First-principles data

At the PBE level, rock-salt AgF [Fm-3m] shows a cell volume V of 126.9 Å³ and a number of formula units Z of 4.
According to PET-OMat-S (machine-learned potential), Sn7Ge [Cm, no. 8] has a cell volume V of 561.9 Å³ and a number of formula units Z of 2.
At the PBE level, CuO [Cmc21, no. 36] shows a cell volume V (Z = 4) of 92.88 Å³.
At the PBEsol level, HfZr2Rh3 [P-3m1, no. 164] shows a cell volume V (Z = 1) of 102.7 Å³ and a volume per atom of 17.12 Å³.
At the MACE-MPA-0+D3(BJ) (machine-learned potential) level, Ca6SeS4 [C2/m, no. 12] shows a cell volume V (22 atoms) of 544.3 Å³.
According to r2SCAN, PbHgSSe [P4/mmm, no. 123] has a cell volume V (4 atoms) of 100.3 Å³.
According to r2SCAN+rVV10, CoSc2SbI2 [P3m1, no. 156] has a cell volume V (Z = 1) of 162.5 Å³ and a volume per atom of 27.08 Å³.
At the HSE06 level, Li8O2BrCl3 [Amm2, no. 38] shows a cell volume V of 382.3 Å³ and a number of atoms in the cell of 28.
According to r2SCAN+rVV10, CsNO2 [P3121, no. 152] has a cell volume V (Z = 3) of 232.6 Å³.
At the r2SCAN level, Nb6Al2InC3 [Cm] shows a cell volume V of 359.2 Å³, a number of atoms in the cell of 24 and a volume per atom of 14.97 Å³.
According to PBEsol, La2Ag3NiAl2 [P3m1, no. 156] has a cell volume V (8 atoms) of 168.8 Å³.
According to PBEsol, RuPdZnPb [P4mm, no. 99] has a cell volume V (4 atoms) of 64.17 Å³.